Calculated properties

crystal  space group  measured  theory  remark  result
glassy HfO2-La2O3-Al2O3 (molar ratio 76.5:14.8:8.6)  -  -  r2SCAN+rVV10  a learned potential made the glass  ρ 7.785 g cm⁻³; tensile modulus 118.740 GPa; mean cationic coordination number ⟨CN⟩ 6.219; average bond distance 2.181 angstrom; E_form -3.691 eV per atom
ThMnN3  Pm-3m  -  r2SCAN meta-GGA  -  mass density 9.83 g cm⁻³; energy above the lowest-energy combination of other phases 249 meV/atom; cohesive energy of the solid 5.63 eV per atom; density of states at the Fermi level 0.69 per eV per atom
glassy Se71Ge16In13  -  -  r2SCAN+rVV10  a learned potential made the glass  ρ 4.608 g cm⁻³; tensile modulus 19.714 GPa; mean coordination number (MCN) 2.793; average bond distance 2.487 angstrom; E_form -0.262 eV per atom
Zr4CoGa  P4/mcc  -  r2SCAN meta-GGA  elastically unstable  mass density 7.02 g cm⁻³
Hg4Sn2S3Te3  P3m1  -  r2SCAN meta-GGA  -  mass density 8.226 g cm⁻³; nearest-neighbor distance averaged over all atoms 2.885 angstrom; a-axis lattice constant 4.171 angstrom; c lattice constant 20.35 angstrom; average first-shell bond length around the Hg site 2.902 angstrom
Th6Rb12P2Se17  P1  -  r2SCAN+rVV10  -  mass density 5.06 g cm⁻³; energy above the lowest-energy combination of other phases 52 meV/atom; cohesive energy of the solid 4.43 eV per atom
Bi2GeTe4  R-3m  density = 7.512 g/cm³ (trigonal, X-ray density)  optB88-vdW  -  mass density 7.13 g cm⁻³; energy above the lowest-energy combination of other phases 6 meV/atom
Bi  R-3  Bi (R-3m): density = 9.747 g/cm³ (at STP), cohesive energy = 207 kJ/mol (atomisation energy)  r2SCAN+rVV10  -  mass density 9.37 g cm⁻³; energy above the lowest-energy combination of other phases 71 meV/atom; cohesive energy of the solid 2.45 eV per atom; density of states at the Fermi level 0.04 per eV per atom
SnSiGe2  P-4m2  -  r2SCAN meta-GGA  -  mass density 4.894 g cm⁻³; nearest-neighbor distance averaged over all atoms 2.486 angstrom; mean bond length at the Si site for 4-fold coordination 2.445 angstrom; mean bond length at the Sn site for 4-fold coordination 2.609 angstrom
amorphous Sb26Se52S22  -  -  r2SCAN+rVV10  a learned potential made the glass  ρ 4.47 g cm⁻³
In2CaF8  C2/m  -  optB86b-vdW  -  mass density 4.35 g cm⁻³; energy above the lowest-energy combination of other phases 32 meV/atom
Ta5HfN3  Cm  -  r2SCAN meta-GGA  -  mass density 15.33 g cm⁻³; energy above the lowest-energy combination of other phases 10 meV/atom; cohesive energy of the solid 7.83 eV per atom; density of states at the Fermi level 0.29 per eV per atom
CaYCuTeSe2  Cmcm  -  r2SCAN+rVV10  elastically unstable  mass density 5.25 g cm⁻³
VCrCa2O6  P2_1/c  -  r2SCAN+U  -  mass density 4.36 g cm⁻³; energy above the lowest-energy combination of other phases 41 meV/atom
Mg2Rb2Te3  Pnma  -  r2SCAN+rVV10  -  mass density 3.92 g cm⁻³; energy above the lowest-energy combination of other phases 124 meV/atom; cohesive energy of the solid 2.91 eV per atom
glassy Ta2O5-ZrO2-Al2O3 (molar ratio 50.8:41.3:7.9)  -  -  r2SCAN+rVV10  a learned potential made the glass  ρ 6.91 g cm⁻³
Cr2Se3  C2/c  Cr2Se3 (M (monoclinic, I2/m), C2/m): density = 5.8 g/cm³; Cr2Se3 (phase not stated): cohesive energy = 3.47 eV per atom (heats of formation)  r2SCAN+rVV10  -  mass density 5.67 g cm⁻³; cohesive energy of the solid 3.94 eV per atom; density of states at the Fermi level 0.155 per eV per atom
BiTeF  P3m1  -  r2SCAN+D3(BJ)  -  mass density 7.953 g cm⁻³; nearest-neighbor distance averaged over all atoms 2.688 angstrom; a-axis lattice constant 4.205 angstrom; average distance from the Te site to its 3 nearest neighbors 3.004 angstrom
AsTe2  C2/m  -  rev-vdW-DF2  -  mass density 6.31 g cm⁻³; energy above the lowest-energy combination of other phases 48 meV/atom; density of states at the Fermi level 0.45 per eV per atom
Pb6PtNiSrBa  Amm2  -  r2SCAN meta-GGA  -  mass density 9.961 g cm⁻³; nearest-neighbor distance averaged over all atoms 2.842 angstrom; a-axis lattice constant 7.127 angstrom; unit-cell parameter b 7.139 angstrom; c lattice constant 11.28 angstrom; mean bond length at the Pt site for 5-fold coordination 2.762 angstrom
NaSbF6  Fm-3m  -  r2SCAN meta-GGA  -  mass density 2.98 g cm⁻³; energy above the lowest-energy combination of other phases 7 meV/atom; cohesive energy of the solid 3.84 eV per atom
amorphous As6Se87Te7  -  -  r2SCAN+rVV10  a learned potential made the glass  ρ 4.32 g cm⁻³
Ta3SiN  Cmcm  -  r2SCAN meta-GGA  -  mass density 14.00 g cm⁻³; energy above the lowest-energy combination of other phases 84 meV/atom; cohesive energy of the solid 7.51 eV per atom; density of states at the Fermi level 0.33 per eV per atom
AlPO4  Cmcm  AlPO4 (phase not stated): density = 2.56 g/cm³ (296 K)  r2SCAN meta-GGA  -  mass density 3.49 g cm⁻³; energy above the lowest-energy combination of other phases 55 meV/atom; cohesive energy of the solid 5.86 eV per atom